[r2SCAN] Re7Ir in P63/mmc: unit cell volume (16 atoms) = 233.4 Å³
[r2SCAN] CsCaNi4As4 in P4/mmm: unit cell volume (10 atoms) = 197.2 Å³, volume per atom = 19.72 Å³
[PBEsol] RaSrS2 in R-3m: unit cell volume (hexagonal axes) = 365.9 Å³, number of formula units Z = 3
[r2SCAN] Mn6Sn in C2/m: unit cell volume = 221.6 Å³, number of atoms in the cell = 14
[LDA] Heusler LiAg2Sn in Fm-3m: unit cell volume = 270.2 Å³, number of formula units Z = 4
[r2SCAN] Rh5Si3 in Pbam: unit cell volume (16 atoms) = 211.4 Å³
[SevenNet-0 (machine-learned potential)] chalcopyrite CuGaSe2 in I-42d: volume of the unit cell = 361.8 Å³, number of atoms in the cell = 16, volume per atom = 22.61 Å³
[r2SCAN] Ba2Au6ZnSi in Fm-3m: unit cell volume = 977.2 Å³, number of formula units Z = 4